Simulation summary

crystal  space group  system  method  remark  net magnetic moment [μB/atom]
Pr15ScI16O80  C2  -  r2SCAN meta-GGA  4f moments left out  0.0
LaCoNb2O7Cl  P4/mmm, #123  -  r2SCAN meta-GGA  -  0.2
Na3PuV2Se6  C2/m, #12  -  r2SCAN meta-GGA  -  0.8
Sc10Pb4N3  I4/mmm  -  r2SCAN meta-GGA  -  0.0
Cu2CoCl4  I-42m  -  GGA-PBEsol  -  0.4
2H-VSe2  P63/mmc, #194  -  r2SCAN+D3(BJ)+SOC  -  0.3
orthorhombic CuGeO3  -  2D form, 1-layer  HSE03  not the ground state  0.2
Ti5NbMn4  P4/mmm, #123  -  r2SCAN meta-GGA  -  0.0